Calculated properties

USc₂Cs₂Se₆ (C2/m); r²SCAN+rVV10; me* (DOS): 10 m_e; effective density of states at the conduction band edge at room temperature: 8.1e+20 cm⁻³; CB1–CB2 separation within the CBM spin channel: 0.15 eV; effective mass of holes: 6.3 m_e; DOS effective mass m*_DOS (holes): 5.1 m_e; effective density of states in the valence band at room temperature: 2.9e+20 cm⁻³
CaB₅O₇F₃ (Cmc2₁); hybrid DFT (HSE06); calculated band gap: 8.78 eV